Computed values

With DFT (r2SCAN), we obtain for a neutral oxygen interstitial defect in tetragonal Ta₅Mo (space group No. 123) (24-atom simulation cell, Mo-rich chemical potentials) a defect formation energy of -3.30 eV.
Calculations on a rhombohedral MgTi₄Mn₂(01-12) slab (space group No. 166) with DFT (r2SCAN) yield an E_vac − EF of 3.42 eV.
With r2SCAN+rVV10, we obtain for orthorhombic K₅O₂Br (space group No. 63) an E(VB) − E(VB−1) of 0.00 eV.
With r2SCAN with hybrid band edges, we obtain for 4H-SiC covered by a-Nb₀.₆P₀.₄O₂.₅ (remark: a learned potential made the glass) a valence-band edge of 4H-SiC above that of Nb₀.₆P₀.₄O₂.₅ of 1.999 eV.
Calculations on RbPuSbO6 (space group Imma) with r2SCAN shifted to the HSE06 gap yield a theoretical absorption onset relative to the band gap of 0.36 eV, a direct absorption edge (α = 10 μm⁻¹) of 3.32 eV, an α_dir(589 nm) of 0.00 per μm and a η_max of an ideal 0.5 μm thick solar cell (direct transitions only) of 4.9 %.
Calculations on La8NiIr3Au4 (space group R-3m) with DFT (r2SCAN) yield a D(EF) with spin-orbit interaction of 0.53 per eV per atom.
With r2SCAN+rVV10, we obtain for trigonal Fr₃Rb(TeO₃)₂ (space group No. 164) an E(VB) − E(VB−1) of 0.00 eV.
With r2SCAN+rVV10, we obtain for triclinic Pb₂Se₅ (space group No. 1) a K0 of 30 GPa.
With r2SCAN+rVV10 and r2SCAN, we obtain for monoclinic AgAlTeSe (space group No. 9) a frequency of the strongest Raman-active phonon of 157 cm-1, a percentage of the total Raman spectral area in the strongest line of 33, an absolute Raman scattering efficiency of the strongest line of 1100 ×10⁻⁹ per cm per sr, a summed Raman efficiency ΣS_i (all peaks) of 3200 ×10⁻⁹ per cm per sr and an orientationally averaged clamped-ion permittivity of 6.92.
Calculations on cubic Rb₄Mg₃VF₁₂ (space group No. 229) with r2SCAN+U yield a per-atom electron population of the occupied Rb(4p) states of 6.0, a VBM-referenced center of mass of the occupied Rb 4p partial DOS of -10.87 eV, a per-atom electron population of the occupied V(3d) states of 3.4, a VBM-referenced center of mass of the occupied V 3d partial DOS of -0.72 eV, a per-atom electron population of the occupied F(2p) states of 5.8 and a VBM-referenced center of mass of the occupied F 2p partial DOS of -5.61 eV.
With r2SCAN + spin-orbit coupling, we obtain for electrons in monoclinic In₂Ti₂O₇ (space group No. 12) a peak τ-scaled power factor σS²/τ at 300 K of 24 ×10¹⁰ W/(m K² s), a peak τ-scaled power factor σS²/τ at 600 K of 40 ×10¹⁰ W/(m K² s) and a peak τ-scaled power factor σS²/τ at 900 K of 46 ×10¹⁰ W/(m K² s).
With r2SCAN+U+rVV10, we obtain for Rb2AgCrCl6 (space group P-3m1) an electron band mass of 3.60 mₑ.
With PET-OMat-S (machine-learned potential), we obtain for CsKFeGeTe4 (space group I222) an arithmetic mean of the Voigt and Reuss shear moduli of 6.34 GPa, a Young's modulus (Voigt–Reuss–Hill average) of 16.75 GPa, a Γ-point frequency of the computational cell's topmost phonon branch of 247.2 cm-1, an energy of mixing ΔE_mix (reference states: K₂FeGeTe₄ and Cs₂FeGeTe₄, both in space group I-42m) of 9.316 meV/atom, a ν_VRH of 0.322 and a polycrystalline longitudinal sound velocity of 2.305 km/s.
With DFT (r2SCAN), we obtain for trigonal Ba₃Au₄Zn₂Al₂ (space group No. 164) a Ba-5d N(EF) per eV per Ba atom of 0.85, an Au-5d N(EF) per eV per Au atom of 0.068, a Zn-3d N(EF) per eV per Zn atom of 0.005 and an Al-3p N(EF) per eV per Al atom of 0.61.
With PBEsol on HSE06 bands + spin-orbit coupling, we obtain for tetragonal AlBAs₂ (space group No. 115) (under uniaxial strain of -0.8% in the [001] direction) (remark: doubtful) a hole mobility along the stress direction at 300 K of 814.6 cm²/Vs.
With DFT (r2SCAN), we obtain for monoclinic Cr₂NiPd₈ (space group No. 12) an atomic volume of 14.5 Å³ per atom.
Calculations on a sheet of CdBr₂ with PBEsol+D3(BJ) yield an E_vac − E_CBM of 3.35 eV.
With r2SCAN+rVV10, we obtain for C10H9ClN2O (space group P-1) an elastic constant C11 of 32.3 GPa, an elastic constant C12 of 9.6 GPa, an elastic constant C13 of 4.5 GPa, an elastic constant C22 of 13.7 GPa, an elastic constant C23 of 9.6 GPa and an elastic constant C33 of 36.8 GPa.
With r2SCAN with HSE06 band edges, we obtain for cerium replacing calcium in monoclinic CaAl₂SiO₆ (space group No. 9) (remark: further charges may be stable) a zero-phonon line for electron capture in charge state +2 of 4.45 eV, a reorganization energy for electron capture by the q = +2 defect of 0.82 eV, an average phonon energy for electron capture in charge state +2 of 95 meV, a Huang–Rhys factor (lower bound) for electron capture in the +2 charge state of 8.6, a classical CC-diagram barrier to nonradiative electron trapping by a defect of charge +2 of 4.02 eV and a photoluminescence peak energy for radiative recombination of a conduction-band electron with the defect in charge state +2 of 3.63 eV.
With DFT (r2SCAN), we obtain for CrB-type ScGa an unscreened free-carrier plasma energy ħω_p of 3.52 eV, a lowest principal unscreened plasma frequency of 2.90 eV, a lowest plasmon excitation energy of 14.09 eV, a plasmonic quality factor −ε1/ε2 at 633 nm of 0.15, a solar absorptance αs (opaque) of 48 % and a visible transmittance T_vis at a film thickness of 10 nm of 36 %.
Calculations on monoclinic Mg₂RhGeSi (space group No. 12) with DFT (r2SCAN) yield a color coordinate L* of 73, a CIELAB a* of 5, a CIE b* of -3 and a CIELAB chroma C* of 6.
With DFT (r2SCAN), we obtain for orthorhombic PbCdUO₆ (space group No. 65) a G-modulus of 44 GPa and an E-modulus of 119 GPa.
With MACE-MPA-0+D3(BJ) (machine-learned potential), we obtain for a sheet of monoclinic SbSeO (space group No. 5) (3L) (remark: doubtful) a cleaving energy of 0.62 J m⁻².
With r2SCAN+rVV10, we obtain for Cs2Rb2ZnBi2 (space group R-3m) a minimum Zn–Bi interatomic distance of 2.54 Å, a minimum Rb–Zn interatomic distance of 3.85 Å and a minimum Cs–Bi interatomic distance of 3.88 Å.